Calculated properties

Calculations on orthorhombic Hf2Zr6Co3Au (C222) with r2SCAN yield an energy above hull of 97 meV/atom, a cohesive energy of 5.59 eV/atom, a states at Fermi level of 1.03 per eV per atom, an unenhanced Sommerfeld coefficient of 29.0 mJ/(mol K²), a density of 9.27 g/cm³ and a formation energy with spin-orbit coupling of -0.235 eV/atom.
With r2SCAN, we obtain for tetragonal VFePd6 (P4/mmm) an energy above hull of 1 meV/atom, a cohesive energy of 4.46 eV/atom, a states at Fermi level of 0.62 per eV per atom, an unenhanced Sommerfeld coefficient of 11.60 mJ/(mol K²) and a density of 10.71 g/cm³.
Calculations on orthorhombic YAgZn2 (Cmcm) with r2SCAN yield an energy above hull of 47 meV/atom, a cohesive energy of 2.81 eV/atom, a states at Fermi level of 0.66 per eV per atom, an unenhanced Sommerfeld coefficient of 6.20 mJ/(mol K²) and a density of 7.17 g/cm³.
Calculations on cubic La7Hf (Fm-3m) with r2SCAN yield an energy above hull of 133 meV/atom, a cohesive energy of 4.10 eV/atom, a states at Fermi level of 1.64 per eV per atom, an unenhanced Sommerfeld coefficient of 30.96 mJ/(mol K²), a density of 6.97 g/cm³ and a formation energy with spin-orbit coupling of 0.133 eV/atom.
With r2SCAN, we obtain for hexagonal Sc2Ni4P3 (P-62m) an energy above hull of 0.0 meV/atom, a cohesive energy of 5.18 eV/atom, a states at Fermi level of 0.42 per eV per atom, an unenhanced Sommerfeld coefficient of 8.91 mJ/(mol K²) and a density of 5.95 g/cm³.
With r2SCAN, we obtain for FeIrAs4 (P2/m) an energy above hull of 68 meV/atom, a cohesive energy of 4.18 eV/atom, a states at Fermi level of 0.15 per eV per atom, an unenhanced Sommerfeld coefficient of 2.10 mJ/(mol K²), a density of 9.24 g/cm³ and a formation energy with spin-orbit coupling of -0.293 eV/atom.
With r2SCAN, we obtain for trigonal K3LiZn2F9 (P-3m1) an energy above hull of 0.0 meV/atom, a cohesive energy of 3.74 eV/atom, a states at Fermi level of 0.19 per eV per atom, an unenhanced Sommerfeld coefficient of 6.6 mJ/(mol K²) and a density of 3.71 g/cm³.
Calculations on tetragonal LaCeGe4 (I-4m2) with r2SCAN yield an energy above hull of 26 meV/atom, a cohesive energy of 4.61 eV/atom, a states at Fermi level of 0.44 per eV per atom, an unenhanced Sommerfeld coefficient of 6.24 mJ/(mol K²) and a density of 6.66 g/cm³.
With r2SCAN, we obtain for cubic SrCaZnIn (F-43m) an energy above hull of 57 meV/atom, a cohesive energy of 2.31 eV/atom, a states at Fermi level of 0.58 per eV per atom, an unenhanced Sommerfeld coefficient of 5.48 mJ/(mol K²) and a density of 4.39 g/cm³.
With r2SCAN, we obtain for monoclinic La3Ir2Cu4 (C2/m) an energy above hull of 44 meV/atom, a cohesive energy of 5.02 eV/atom, a states at Fermi level of 0.47 per eV per atom, an unenhanced Sommerfeld coefficient of 9.99 mJ/(mol K²), a density of 9.32 g/cm³ and a formation energy with spin-orbit coupling of -0.385 eV/atom.
Calculations on Au8Al2Sn (C2/m) with r2SCAN yield an energy above hull of 44 meV/atom, a cohesive energy of 3.61 eV/atom, a states at Fermi level of 0.25 per eV per atom, an unenhanced Sommerfeld coefficient of 6.5 mJ/(mol K²), a density of 14.67 g/cm³ and a formation energy with spin-orbit coupling of -0.174 eV/atom.
With r2SCAN, we obtain for tetragonal ScNiRh4In2 (P4/mmm) an energy above hull of 37 meV/atom, a cohesive energy of 4.97 eV/atom, a states at Fermi level of 0.27 per eV per atom, an unenhanced Sommerfeld coefficient of 5.04 mJ/(mol K²) and a density of 10.04 g/cm³.
With r2SCAN, we obtain for La2RhAu3 (Pmm2) an energy above hull of 56 meV/atom, a cohesive energy of 4.72 eV/atom, a states at Fermi level of 0.54 per eV per atom, an unenhanced Sommerfeld coefficient of 7.68 mJ/(mol K²), a density of 11.1 g/cm³ and a formation energy with spin-orbit coupling of -0.798 eV/atom.
Calculations on Zr2Cu3Ga4 (Cmce) with r2SCAN yield an energy above hull of 7 meV/atom, a cohesive energy of 4.26 eV/atom, a states at Fermi level of 0.32 per eV per atom, an unenhanced Sommerfeld coefficient of 6.75 mJ/(mol K²) and a density of 7.81 g/cm³.
With r2SCAN, we obtain for cubic Ba3Ru4Ga4 (I-43m) an energy above hull of 75 meV/atom, a cohesive energy of 4.15 eV/atom, a states at Fermi level of 0.30 per eV per atom, an unenhanced Sommerfeld coefficient of 7.8 mJ/(mol K²) and a density of 7.33 g/cm³.
With r2SCAN, we obtain for Sc4IrPd3 (P4/mmm) an energy above hull of 11 meV/atom, a cohesive energy of 5.41 eV/atom, a states at Fermi level of 0.56 per eV per atom, an unenhanced Sommerfeld coefficient of 10.64 mJ/(mol K²), a density of 8.19 g/cm³ and a formation energy with spin-orbit coupling of -0.957 eV/atom.
Calculations on Zr2Ta4Ga3C3 (C2/c) with r2SCAN yield an energy above hull of 0.0 meV/atom, a cohesive energy of 6.93 eV/atom, a states at Fermi level of 0.28 per eV per atom, an unenhanced Sommerfeld coefficient of 7.9 mJ/(mol K²), a density of 10.69 g/cm³ and a formation energy with spin-orbit coupling of -0.718 eV/atom.
With r2SCAN+U, we obtain for orthorhombic CuMgRhO4 (Imma) an energy above hull of 71 meV/atom, a states at Fermi level of 0.26 per eV per atom, an unenhanced Sommerfeld coefficient of 4.34 mJ/(mol K²) and a density of 5.50 g/cm³.
Calculations on tetragonal K2Mg5Pb3 (I4/mmm) with r2SCAN yield an energy above hull of 0.0 meV/atom, a cohesive energy of 2.10 eV/atom, a states at Fermi level of 0.34 per eV per atom, an unenhanced Sommerfeld coefficient of 8.0 mJ/(mol K²), a density of 4.57 g/cm³ and a formation energy with spin-orbit coupling of -0.251 eV/atom.
Calculations on tetragonal VMnRuGa (P4mm) with r2SCAN yield an energy above hull of 95 meV/atom, a cohesive energy of 4.60 eV/atom, a states at Fermi level of 0.63 per eV per atom, an unenhanced Sommerfeld coefficient of 5.96 mJ/(mol K²) and a density of 8.44 g/cm³.
With r2SCAN, we obtain for Zn3In3Ga8 (Immm) an energy above hull of 71 meV/atom, a cohesive energy of 2.38 eV/atom, a states at Fermi level of 0.35 per eV per atom, an unenhanced Sommerfeld coefficient of 11.6 mJ/(mol K²) and a density of 6.82 g/cm³.
Calculations on tetragonal Ba2Zn3GaSn4 (P-4m2) with r2SCAN yield an energy above hull of 3 meV/atom, a cohesive energy of 2.90 eV/atom, a states at Fermi level of 0.27 per eV per atom, an unenhanced Sommerfeld coefficient of 6.4 mJ/(mol K²), a density of 6.49 g/cm³ and a formation energy with spin-orbit coupling of -0.464 eV/atom.
Calculations on orthorhombic Mn3FeRh2As3 (Amm2) with r2SCAN yield an energy above hull of 23 meV/atom, a cohesive energy of 4.18 eV/atom, a states at Fermi level of 0.45 per eV per atom, an unenhanced Sommerfeld coefficient of 9.54 mJ/(mol K²) and a density of 8.11 g/cm³.
Calculations on orthorhombic MnTa3Se8 (Imm2) with r2SCAN+rVV10 yield an energy above hull of 47 meV/atom, a cohesive energy of 5.01 eV/atom, a states at Fermi level of 0.36 per eV per atom, an unenhanced Sommerfeld coefficient of 10.2 mJ/(mol K²), a density of 7.82 g/cm³ and a formation energy with spin-orbit coupling of -0.830 eV/atom.